Computed values

Fm-3m ZrN(100)/P63/m Ti3Se4(10-10) stack
functional: r²SCAN+rVV10
d_min (film–substrate): 2.00 Å
contact potential difference: -1.44 eV

I41md TaAs(001)/Aea2 Si2CN4(100) stack
functional: r²SCAN+rVV10
d_min (film–substrate): 2.07 Å

P4/mbm Nb3B2(110)/Pnma YF3(010) stack
functional: r²SCAN+rVV10
d_min (film–substrate): 2.22 Å
interface dipole Δ: 0.82 eV

Pm-3m FeCo(110) on C2/c NdB3O6(10-1)
functional: r²SCAN+rVV10
d_min (film–substrate): 2.05 Å
interface dipole Δ: 1.21 eV

I41/amd Sn(110) on C2/c Li3TaO4(010)
functional: r²SCAN+rVV10
d_min (film–substrate): 2.33 Å
interface dipole Δ: 0.99 eV

Fd-3m Ti2C(110) on Fd-3m C(110)
functional: r²SCAN+rVV10
d_min (film–substrate): 2.00 Å

Pm-3m NdHg(100)/Fd-3m ZnGa2O4(100) stack
functional: r²SCAN+rVV10
d_min (film–substrate): 2.21 Å

Pnma PtSi(101)/Pm-3m LaAlO3(110) stack
functional: r²SCAN+rVV10
d_min (film–substrate): 1.70 Å
interface dipole Δ: 1.37 eV

Pm-3m LaMg(110)/R3m InSe(0001) stack
functional: r²SCAN+rVV10
d_min (film–substrate): 2.54 Å
interface dipole Δ: -1.74 eV

Fm-3m TiN(100)/Pna21 CdP2(100) stack
functional: r²SCAN+rVV10
d_min (film–substrate): 2.46 Å
interface dipole Δ: -0.80 eV

R-3m Bi4Se3(0001) on I-42m Cu2CdSnTe4(101)
functional: r²SCAN+rVV10
d_min (film–substrate): 2.96 Å
interface dipole Δ: -0.484 eV

P63/mmc Re(10-11)/P-3c1 Mg4Ta2O9(0001) stack
functional: r²SCAN+rVV10
d_min (film–substrate): 2.21 Å
interface dipole Δ: 2.68 eV